Computed values

- tetragonal ordered CdSe0.5S0.5 (I-42d, No. 122), hole-type charge carriers: r²SCAN+SOC thermoelectric power at 600 K and a carrier density of 1e+18 cm⁻³ 646 uV/K, thermoelectric power at 600 K and a carrier density of 1e+19 cm⁻³ 449 uV/K, thermoelectric power at 600 K and a carrier density of 1e+20 cm⁻³ 260 uV/K, thermoelectric power at 600 K and a carrier density of 1e+21 cm⁻³ 116 uV/K
- orthorhombic MnRbO4 (Pnma, No. 62), n-type carriers: HSE06+SOC (remark: The electrons are so heavy that they may hop rather than move in bands, which the calculation assumes) thermoelectric power at 600 K and a carrier density of 1e+18 cm⁻³ -818 uV/K, thermoelectric power at 600 K and a carrier density of 1e+19 cm⁻³ -619 uV/K, thermoelectric power at 600 K and a carrier density of 1e+20 cm⁻³ -421 uV/K, thermoelectric power at 600 K and a carrier density of 1e+21 cm⁻³ -226 uV/K
- monoclinic ordered Mg0.5Hg0.5O (C2/c, No. 15), n-type carriers: r²SCAN+SOC thermoelectric power at 600 K and a carrier density of 1e+18 cm⁻³ -531 uV/K, thermoelectric power at 600 K and a carrier density of 1e+19 cm⁻³ -335 uV/K, thermoelectric power at 600 K and a carrier density of 1e+20 cm⁻³ -164 uV/K, thermoelectric power at 600 K and a carrier density of 1e+21 cm⁻³ -72 uV/K
- In3AlAs4 (P-43m), holes: r²SCAN+SOC (remark: The undoped crystal's own electrons and holes change the coefficient by 10 μV/K or more up to 10¹⁸ per cm³ at 900 K, and the second set's often at heavier doping and lower temperature too. Those values hang on the gap, and on giving electrons and holes the same relaxation time. r2SCAN usually makes a gap too narrow. HSE06 gives these bands a gap of 0.93 eV) thermoelectric power at 600 K and a carrier density of 1e+18 cm⁻³ 597 uV/K, thermoelectric power at 600 K and a carrier density of 1e+19 cm⁻³ 403 uV/K, thermoelectric power at 600 K and a carrier density of 1e+20 cm⁻³ 218 uV/K, thermoelectric power at 600 K and a carrier density of 1e+21 cm⁻³ 89 uV/K
- monoclinic NbLi5O5 (C2/m, No. 12), n-type carriers: r²SCAN+SOC thermoelectric power at 600 K and a carrier density of 1e+18 cm⁻³ -735 uV/K, thermoelectric power at 600 K and a carrier density of 1e+19 cm⁻³ -537 uV/K, thermoelectric power at 600 K and a carrier density of 1e+20 cm⁻³ -341 uV/K, thermoelectric power at 600 K and a carrier density of 1e+21 cm⁻³ -162 uV/K
- BaZn2Si2O7 (Cmcm), electrons: HSE06+SOC thermoelectric power at 600 K and a carrier density of 1e+18 cm⁻³ -473 uV/K, thermoelectric power at 600 K and a carrier density of 1e+19 cm⁻³ -278 uV/K, thermoelectric power at 600 K and a carrier density of 1e+20 cm⁻³ -109 uV/K
- Sb2Te2S (R-3m), holes: r²SCAN+SOC (remark: The undoped crystal's own electrons and holes change the coefficient by 10 μV/K or more up to 10¹⁸ per cm³ at 300 K, up to 10¹⁹ at 600 K and up to 10¹⁹ at 900 K, and the second set's often at heavier doping and lower temperature too. Those values hang on the gap, and on giving electrons and holes the same relaxation time. r2SCAN usually makes a gap too narrow. HSE06 gives these bands a gap of 0.15 eV) thermoelectric power at 600 K and a carrier density of 1e+18 cm⁻³ 62 uV/K, thermoelectric power at 600 K and a carrier density of 1e+19 cm⁻³ 227 uV/K, thermoelectric power at 600 K and a carrier density of 1e+20 cm⁻³ 188 uV/K, thermoelectric power at 600 K and a carrier density of 1e+21 cm⁻³ 85 uV/K
- monoclinic Ag3SbSe2S2 (C2, No. 5), n-type carriers: HSE06+SOC thermoelectric power at 600 K and a carrier density of 1e+18 cm⁻³ -385 uV/K, thermoelectric power at 600 K and a carrier density of 1e+19 cm⁻³ -198 uV/K, thermoelectric power at 600 K and a carrier density of 1e+20 cm⁻³ -69 uV/K